[GGA-PBEsol] Al1 As7 Ga7 P1 [R3m]: volume of the conventional unit cell (hexagonal axes) = 1073 Å³, number of formula units Z = 3, volume per atom = 22.35 Å³